Ni3Ti2Zr3 [P6_3/mcm, #193] was studied in DFT (r2SCAN), where its net magnetization equals 0.00 μB/atom.
Within r²SCAN+rVV10 shifted to the HSE06 gap, C32H22F2N6NiS4 [P-1] is found to have a calculated excess of the optical onset over the energy gap of 0.03 eV, a threshold energy for direct absorption of 10 per micrometer of 2.91 eV, an optical absorption coefficient for vertical transitions at a wavelength of 589 nm of 0.00 per μm and a maximum theoretical PV efficiency for a 0.5-micrometer-thick absorber (direct absorption only) of 7.1 %.
Bi2In2AuAg [F222, #22] was studied in DFT (r2SCAN), where its lowest optical phonon frequency at Γ (imaginary shown as negative) equals 23.31 cm-1.
Sr3Cu3P4O16 [C2/c, #15] was studied in DFT (r2SCAN), where its band-gap shift per unit pressure equals 8.6 meV/GPa, its calculated volumetric deformation potential of the energy gap equals -0.61 eV, its calculated direct band gap deformation potential ∂Eg,dir/∂ln V equals -0.61 eV, its normalized volume derivative of the magnetic moment, (V/M)(dM/dV) equals 0.08 and its bulk modulus (K) equals 71.2 GPa.